Calculations on LaH2I in P-3m1 with HSE06+D3 yield a cell volume of 166.8 Å³ and a number of atoms in the cell of 8.
With PET-OMAD-S (machine-learned potential), we obtain for Cd4ZnSTe4 in R3m a cell volume (hexagonal axes, 30 atoms) of 928.5 Å³.
Calculations on SnTe in Pnma with r2SCAN+rVV10 yield a cell volume (Z = 4) of 257.7 Å³.
Calculations on the Fe-Ni compound FeNi in R-3m, no. 166 with WC yield a cell volume (hexagonal axes, 6 atoms) of 65.00 Å³.
Calculations on Li2NbTaO6 in R3 with DFT-LDA yield a cell volume (hexagonal axes) of 319.3 Å³ and a number of formula units Z of 3.
Calculations on Li2MgPbSe3S in P1, no. 1 with PET-OMAD-S (machine-learned potential) yield a cell volume of 200.5 Å³ and a number of formula units Z of 1.
With r²SCAN, we obtain for Mo3BN5 in Cm, no. 8 a cell volume of 1175 Å³ and a number of formula units Z of 12.
Calculations on Ti3V2Ge3 in P63/mcm with r²SCAN yield a cell volume (Z = 2) of 242.4 Å³.
Calculations on the Y-Ni-Pd compound Y12Ni6Pd in Im-3, no. 204 with r²SCAN yield a cell volume of 896.0 Å³ and a number of formula units Z of 2.
Calculations on the aluminum nickel oxide AlNiO3 in R3c, no. 161 with MACE-MPA-0 (machine-learned potential) yield a cell volume (hexagonal axes) of 274.7 Å³ and a number of atoms in the cell of 30.
Calculations on TcBr4 (technetium(IV) bromide) in P2/m, no. 10 with r2SCAN+rVV10 yield a cell volume of 138.7 Å³, a number of formula units Z of 1 and a volume per atom of 27.73 Å³.
With GGA-PBEsol, we obtain for Li2ZnBr4 (lithium tetrabromozincate) in P-42m, no. 111 a cell volume (Z = 1) of 186.3 Å³.
With GGA-PBEsol, we obtain for Al3NPSb in P3m1, no. 156 a cell volume (6 atoms) of 113.4 Å³ and a volume per atom of 18.90 Å³.
Calculations on the silver gold scandium oxide AgAu6Sc7O14 in P63/m, no. 176 with r²SCAN yield a cell volume (56 atoms) of 772.2 Å³ and a volume per atom of 13.79 Å³.
With PET-OMat-S (machine-learned potential), we obtain for the tantalum tungsten molybdenum phosphide TaWMoP3 in P3m1, no. 156 a cell volume (6 atoms) of 89.93 Å³ and a volume per atom of 14.99 Å³.
With r²SCAN, we obtain for the strontium platinum indium oxide Sr2PtInO6 in P21/c, no. 14 a cell volume of 263.4 Å³, a number of atoms in the cell of 20 and a volume per atom of 13.17 Å³.
Calculations on InOCl in Pmmn with r2SCAN+rVV10 yield a cell volume (6 atoms) of 116.2 Å³.
Calculations on rocksalt scandium monoselenide in Fm-3m, no. 225 with r²SCAN yield a cell volume of 163.5 Å³ and a number of formula units Z of 4.
With r²SCAN, we obtain for the thorium gallium hydride Th2GaH4 in I4/mcm, no. 140 a cell volume (28 atoms) of 372.3 Å³ and a volume per atom of 13.30 Å³.
Calculations on the ruthenium cobalt nickel silicide RuCoNiSi6 in I4mm, no. 107 with SevenNet-l3i5 (machine-learned potential) yield a cell volume (18 atoms) of 246.7 Å³.
With AM05, we obtain for HfZr2Ru3Fe3Si3 in Imm2, no. 44 a cell volume (Z = 2) of 324.3 Å³.
Calculations on K2HOBr in P21/m, no. 11 with WC yield a cell volume of 224.6 Å³ and a number of formula units Z of 2.
With r²SCAN, we obtain for MnV2O4 in Fd-3m (remark: not the ground state) a cell volume (Z = 8) of 611.8 Å³ and a volume per atom of 10.93 Å³.
With PET-OMat-S (machine-learned potential), we obtain for Ga3AlAs3Sb in R3m, no. 160 a cell volume (hexagonal axes) of 606.5 Å³ and a number of atoms in the cell of 24.